Calculated properties

BaLaPt₁₀ (Pmmm)
functional: r²SCAN
quadrupole coupling size (La): 68.7 MHz
highest NQR line (La): 14.7 MHz

MnNbMoO₆ (P4₂nm)
functional: r2SCAN+U
quadrupole coupling size (Nb): 84.6 MHz
highest NQR line (Nb): 13.4 MHz
field gradient Vzz (Mo): -1.63 ×10²¹ V/m²
field gradient's asymmetry (Mo): 0.65
quadrupole coupling size (Mo): 0.866 MHz
highest NQR line (Mo): 0.243 MHz

Ba6Sb2AsN (P21/c)
functional: r2SCAN+rVV10
quadrupole coupling size (As): 22.6 MHz
highest NQR line (As): 11.9 MHz
field gradient Vzz (N): 0.71 ×10²¹ V/m²
field gradient's asymmetry (N): 0.45
quadrupole coupling size (N): 0.352 MHz
highest NQR line (N): 0.303 MHz

LaCoRuGe2 (I-4m2)
functional: r²SCAN
quadrupole coupling size (Co): 22.0 MHz
highest NQR line (Co): 4.72 MHz
field gradient Vzz (Ru): -0.89 ×10²¹ V/m²
field gradient's asymmetry (Ru): 0.00
quadrupole coupling size (Ru): 9.91 MHz
highest NQR line (Ru): 2.97 MHz